Simulation summary

We ran DFT-PBEsol on rhombohedral BiTlNa₂Br₆ [R3, rhombohedral] and found that its direction-averaged optical dielectric constant is 4.157, its static refractive index n(0) averaged over directions is 2.039 and its refractive index difference ne − no is 0.013.
We ran r2SCAN+D3(BJ)-ATM on Li2HgSiSe4 [I-42m] and found that its direction-averaged optical dielectric constant is 6.149 and its static refractive index n(0) averaged over directions is 2.480.